Simulation summary

We ran r²SCAN on zinc-blende GaN and found that its optical index n is 2.346. In the lab, it shows a refractive index of 2.3 (zincblende, at 1550 nm).